Computed values

Task: estimate the r²SCAN result for FeNb4C2S4 in P2/m.
Answer: 3d-projected local density of states at the Fermi level per eV per iron atom 0.75, 4d-projected local density of states at the Fermi level per eV per niobium atom 0.42, 2p-projected local density of states at the Fermi level per eV per carbon atom 0.063 and 3p-projected local density of states at the Fermi level per eV per sulfur atom 0.12

Q: What does r²SCAN give for Zr₃Zn₂Al₃ in #63?
A: The 4d-projected local density of states at the Fermi level per eV per zirconium atom is 0.78, the 3d-projected local density of states at the Fermi level per eV per zinc atom is 0.017 and the 3p-projected local density of states at the Fermi level per eV per aluminum atom is 0.14.

Task: estimate the r²SCAN result for ScWFe4 in F-43m.
Answer: 3d-projected local density of states at the Fermi level per eV per scandium atom 0.46, 5d-projected local density of states at the Fermi level per eV per tungsten atom 1.52 and 3d-projected local density of states at the Fermi level per eV per iron atom 0.54

Q: What does r²SCAN give for AgZn₄Ga in #15?
A: The 4d-projected local density of states at the Fermi level per eV per silver atom is 0.046, the 3d-projected local density of states at the Fermi level per eV per zinc atom is 0.006, the 4s-projected local density of states at the Fermi level per eV per gallium atom is 0.079 and the 4p-projected local density of states at the Fermi level per eV per gallium atom is 0.34.

Task: estimate the r²SCAN result for HfTiCSb in #164.
Answer: 5d-projected local density of states at the Fermi level per eV per hafnium atom 0.48, 3d-projected local density of states at the Fermi level per eV per titanium atom 1.15, 2p-projected local density of states at the Fermi level per eV per carbon atom 0.085, 5s-projected local density of states at the Fermi level per eV per antimony atom 0.025 and 5p-projected local density of states at the Fermi level per eV per antimony atom 0.54

Q: What does r²SCAN give for Pd5GeSi in P4/mmm?
A: The 4d-projected local density of states at the Fermi level per eV per palladium atom is 0.086, the 4s-projected local density of states at the Fermi level per eV per germanium atom is 0.042, the 4p-projected local density of states at the Fermi level per eV per germanium atom is 0.24 and the 3p-projected local density of states at the Fermi level per eV per silicon atom is 0.18.

Task: estimate the r²SCAN result for V₅WMo₂ in #55.
Answer: 3d-projected local density of states at the Fermi level per eV per vanadium atom 0.85, 5d-projected local density of states at the Fermi level per eV per tungsten atom 0.36 and 4d-projected local density of states at the Fermi level per eV per molybdenum atom 0.39

Q: What does r²SCAN give for CaAgAl₂ in #166?
A: The 3d-projected local density of states at the Fermi level per eV per calcium atom is 0.39, the 4d-projected local density of states at the Fermi level per eV per silver atom is 0.067 and the 3p-projected local density of states at the Fermi level per eV per aluminum atom is 0.33.

Q: What does r²SCAN give for NbCoNiGa in F-43m?
A: The 4d-projected local density of states at the Fermi level per eV per niobium atom is 0.67, the 3d-projected local density of states at the Fermi level per eV per cobalt atom is 0.47, the 3d-projected local density of states at the Fermi level per eV per nickel atom is 0.74, the 4s-projected local density of states at the Fermi level per eV per gallium atom is 0.008 and the 4p-projected local density of states at the Fermi level per eV per gallium atom is 0.10.

Q: What does r²SCAN give for Sc₄Ni₂In₅ in #10?
A: The 3d-projected local density of states at the Fermi level per eV per scandium atom is 0.74, the 3d-projected local density of states at the Fermi level per eV per nickel atom is 0.28, the 5s-projected local density of states at the Fermi level per eV per indium atom is 0.040 and the 5p-projected local density of states at the Fermi level per eV per indium atom is 0.34.

Task: estimate the r²SCAN result for Ca₂Rh₄InAs₃ in #115.
Answer: 3d-projected local density of states at the Fermi level per eV per calcium atom 0.27, 4d-projected local density of states at the Fermi level per eV per rhodium atom 0.42, 5s-projected local density of states at the Fermi level per eV per indium atom 0.054, 5p-projected local density of states at the Fermi level per eV per indium atom 0.35, 4s-projected local density of states at the Fermi level per eV per arsenic atom 0.020 and 4p-projected local density of states at the Fermi level per eV per arsenic atom 0.29

Q: What does r²SCAN give for Pd12Cu3Ga in P4/mmm?
A: The 4d-projected local density of states at the Fermi level per eV per palladium atom is 1.14, the 3d-projected local density of states at the Fermi level per eV per copper atom is 0.20, the 4s-projected local density of states at the Fermi level per eV per gallium atom is 0.15 and the 4p-projected local density of states at the Fermi level per eV per gallium atom is 0.22.

Task: estimate the r²SCAN result for CuTaS₂ in #186.
Answer: 3d-projected local density of states at the Fermi level per eV per copper atom 0.006, 5d-projected local density of states at the Fermi level per eV per tantalum atom 0.046 and 3p-projected local density of states at the Fermi level per eV per sulfur atom 0.006

Q: What does r²SCAN give for V5Ru6In in Immm?
A: The 3d-projected local density of states at the Fermi level per eV per vanadium atom is 1.29, the 4d-projected local density of states at the Fermi level per eV per ruthenium atom is 0.54, the 5s-projected local density of states at the Fermi level per eV per indium atom is 0.011 and the 5p-projected local density of states at the Fermi level per eV per indium atom is 0.12.

Task: estimate the r²SCAN result for MgNi₂Al₉ in #141.
Answer: 3d-projected local density of states at the Fermi level per eV per nickel atom 0.24 and 3p-projected local density of states at the Fermi level per eV per aluminum atom 0.16

Task: estimate the r²SCAN result for CrPd2Si3 in Pmc21.
Answer: 3d-projected local density of states at the Fermi level per eV per chromium atom 0.38, 4d-projected local density of states at the Fermi level per eV per palladium atom 0.12 and 3p-projected local density of states at the Fermi level per eV per silicon atom 0.13

Task: estimate the r²SCAN result for Sr₂Mg₅Ga₃ in #115.
Answer: 4d-projected local density of states at the Fermi level per eV per strontium atom 0.61, 4s-projected local density of states at the Fermi level per eV per gallium atom 0.031 and 4p-projected local density of states at the Fermi level per eV per gallium atom 0.41

Q: What does r²SCAN give for ZrTiAl in #63?
A: The 4d-projected local density of states at the Fermi level per eV per zirconium atom is 0.65, the 3d-projected local density of states at the Fermi level per eV per titanium atom is 0.91 and the 3p-projected local density of states at the Fermi level per eV per aluminum atom is 0.13.

Q: What does r²SCAN+rVV10 give for SrIn₈Bi₆ in #148?
A: The 4d-projected local density of states at the Fermi level per eV per strontium atom is 0.21, the 5s-projected local density of states at the Fermi level per eV per indium atom is 0.21, the 5p-projected local density of states at the Fermi level per eV per indium atom is 0.29, the 6s-projected local density of states at the Fermi level per eV per bismuth atom is 0.058 and the 6p-projected local density of states at the Fermi level per eV per bismuth atom is 0.29.

Q: What does r²SCAN give for Sr₂Zn₄Ga₃Ge in #115?
A: The 4d-projected local density of states at the Fermi level per eV per strontium atom is 0.39, the 3d-projected local density of states at the Fermi level per eV per zinc atom is 0.016, the 4s-projected local density of states at the Fermi level per eV per gallium atom is 0.064, the 4p-projected local density of states at the Fermi level per eV per gallium atom is 0.52, the 4s-projected local density of states at the Fermi level per eV per germanium atom is 0.058 and the 4p-projected local density of states at the Fermi level per eV per germanium atom is 0.49.

Task: estimate the r²SCAN result for Y₈NSe₄S₃ in #166.
Answer: 4d-projected local density of states at the Fermi level per eV per yttrium atom 0.62, 2p-projected local density of states at the Fermi level per eV per nitrogen atom 0.059, 4p-projected local density of states at the Fermi level per eV per selenium atom 0.084 and 3p-projected local density of states at the Fermi level per eV per sulfur atom 0.051

Q: What does r²SCAN give for Ba₂Pt₄AgSb₃ in #115?
A: The 5d-projected local density of states at the Fermi level per eV per barium atom is 0.39, the 5d-projected local density of states at the Fermi level per eV per platinum atom is 0.33, the 4d-projected local density of states at the Fermi level per eV per silver atom is 0.052, the 5s-projected local density of states at the Fermi level per eV per antimony atom is 0.034 and the 5p-projected local density of states at the Fermi level per eV per antimony atom is 0.45.

Q: What does r²SCAN give for Ca₂Mg₂Zn in #15?
A: The 3d-projected local density of states at the Fermi level per eV per calcium atom is 0.76 and the 3d-projected local density of states at the Fermi level per eV per zinc atom is 0.005.

Task: estimate the r²SCAN result for Na₃Tl₃IrO₈ in #166.
Answer: 6s-projected local density of states at the Fermi level per eV per thallium atom 0.063, 6p-projected local density of states at the Fermi level per eV per thallium atom 0.036, 5d-projected local density of states at the Fermi level per eV per iridium atom 1.98 and 2p-projected local density of states at the Fermi level per eV per oxygen atom 0.18